First-principles data

With r2SCAN, we obtain for Ba3PdGe2 [Cmcm] (element: Pd) a specific surface energy of the easiest face in its most favourable termination of 0.32 J/m2, an electron work function for the energetically most favorable surface orientation and termination of 1.91 eV and a Pd fraction of the lowest-energy surface in top view of 17 %. Calculations on BaSc31S32 [Pm] with r2SCAN yield a specific surface energy of the easiest face in its most favourable termination of 0.93 J/m2.